First-principles data

Within r2SCAN with HSE06 band edges, lithium on the antimony site (LiSb) in lithium orthoantimonate (P2/c) is found to have a number of unpaired electrons (q = +1) of 1, a number of unpaired electrons (q = 0) of 0.00, a number of unpaired electrons (q = -1) of 1, a number of unpaired electrons (q = -2) of 0.00, a number of unpaired electrons (q = -3) of 1 and a number of unpaired electrons (q = -4) of 0.00.

The silicon–carbon complex (SiGa–CGa) in wurtzite gallium mononitride was studied in r2SCAN, where its E(d = 4.5 Å) − E(nearest pair) for q = +2 (lowest found) equals 0.27 eV.

H2SeZr (R3m) was studied in MACE-MPA-0 (machine-learned potential), where its bulk modulus B equals 84 GPa.

Aluminum incorporated on the titanium sublattice (AlTi) in LN-type zinc metatitanate was studied in r2SCAN with HSE06 band edges (remark: further charges may be stable), where its spectral width of the emission at room temperature (e⁻ capture, initial q = 0) equals 0.62 eV.

amorphous Al60Si25Sc15 oxynitride with 50% N was studied in r2SCAN+rVV10 (remark: a learned potential made the glass), where its harmonic lattice specific heat CV at 500 K equals 0.953 J/(g K) and its harmonic lattice specific heat CV at 600 K equals 1.01 J/(g K).

Within r2SCAN, AuSY2 (Cmcm) is found to have an elastic constant C11 of 134 GPa, an elastic constant C12 of 43.8 GPa, an elastic constant C13 of 86.5 GPa, an elastic constant C22 of 182 GPa, an elastic constant C23 of 66.0 GPa and an elastic constant C33 of 130 GPa.

Hydrogen in an interstitial position (H_i) in Bi2Mg4O9 (P-3c1) (at the chemical potentials of the host's decomposition phases) was studied in r2SCAN with HSE06 band edges (remark: further charges may be stable), where its defect formation energy ΔHD,q (q = +1, EF = EV) equals -1.25 eV and its defect formation energy ΔHD,q (q = -1, EF = EV) equals 4.71 eV.

BiInTi6 (P-6m2) was studied in PBEsol (remark: without LO-TO splitting), where its highest Γ-point phonon frequency equals 262 1/cm.

AlC2TaTi2 (P63/mmc) was studied in r2SCAN+rVV10, where its mass density equals 7.05 g/cc, its decomposition energy (negative if stable) equals -12 meV atom⁻¹, its atomization energy per atom equals 7.06 eV/atom and its electronic DOS g(EF) equals 0.38 per eV per atom.

Fe8Nb3Sn (P3m1) was studied in r2SCAN, where its electric field gradient Vzz at Sn equals 0.83 ×10²¹ V/m² and its Sn-site field-gradient asymmetry parameter equals 0.00.

Within r2SCAN+U, CdCuO4Pd (Imma) is found to have an avg. spin mag. moment per Cu (own + induced) of 1 μB.

Within r2SCAN+rVV10, Cl7Cs3Sn2 (I4/mmm) is found to have a valence-band hole effective mass within the ab plane of 0.14 m₀.

Ga2O6Ti7 (C2/m) was studied in r2SCAN, where its plasma frequency ωp equals 1.91 eV, its Fermi velocity vF (rms) equals 2.24 ×10⁵ m/s, its resistivity–mean free path product (ρλ) equals 32.1 ×10⁻¹⁶ Ω m², its smallest intraband plasma frequency equals 1.03 eV, its maximum plasma energy ħω_p equals 2.48 eV and its electrical resistivity times electron mean free path (ρ·λ) for transport along the best axis equals 19.0 ×10⁻¹⁶ Ω m².

C9H10AgNO3 (P21) was studied in r2SCAN+rVV10, where its calculated bandgap equals 3.41 eV.

Ce2NdRb3Se6 (C2/m) was studied in r2SCAN+rVV10, where its conduction-band effective mass at 7° from the a axis equals 4.9 m₀, its electron effective mass along [010] equals 5.0 m₀ and its electron effective mass at 7° from c* equals 5.5 m₀.

AgTeO4 (P21/c) was studied in r2SCAN, where its spacing between the uppermost valence band and the next one of like spin equals 0.00 eV.